When monoclinic VS3 (space group No. 11) is calculated with r2SCAN+rVV10, the m_e* along a is 0.60 m_e, the electron effective mass along [010] is 0.98 m_e and the out-of-plane (⊥ ab) electron effective mass m* is 19 m_e. When C14H14Cl2N2OZn (space group P-1) is calculated with r2SCAN+rVV10, the m_e* at 12° from a is 7.9 m_e, the electron effective mass at 20° from [01−1] is 10 m_e and the electron effective mass at 10° from [011] is 44 m_e.